1. rhombohedral Re3Ta2 in R-3m: PET-OMat-S (machine-learned potential) Hill-averaged shear modulus G_H 129.9 GPa, modulus of elasticity (Hill average) 337.5 GPa, single-crystal elastic constant C11 455.4 GPa, single-crystal elastic constant C12 201.8 GPa, single-crystal elastic constant C13 191.0 GPa, single-crystal elastic constant C33 443.6 GPa
2. monoclinic N6TiZr5 in C2/m: PET-OMat-S (machine-learned potential) Hill-averaged shear modulus G_H 128.9 GPa, modulus of elasticity (Hill average) 327.4 GPa, Poisson's ratio ν_H in the Hill approximation 0.270, polycrystalline P-wave velocity 7.695 km s⁻¹, transverse elastic wave velocity in the polycrystal 4.318 km s⁻¹, Θ_D (elastic) 628.9 K